Compound & Symmetry & Functional & Calculated least direct gap [eV] & Calculated band gap with spin-orbit coupling [eV] \\
\hline
orthorhombic Mg$_{2}$TiSiN$_{4}$ & Pmn2$_{1}$ & DFT-HSE06 & 4.31 & 4.01 \\